| Formula | Space group | Functional | 11 component of the elastic stiffness tensor in Voigt notation [GPa] | 12 component of the elastic stiffness tensor in Voigt notation [GPa] | 13 component of the elastic stiffness tensor in Voigt notation [GPa] | 33 component of the elastic stiffness tensor in Voigt notation [GPa] | 44 component of the elastic stiffness tensor in Voigt notation [GPa] | 14 component of the elastic stiffness tensor in Voigt notation [GPa] |
|---|---|---|---|---|---|---|---|---|
| Sc4NiRh2Pt | R-3m | DFT (r2SCAN) | 212 | 109 | 100 | 214 | 41.6 | -11.3 |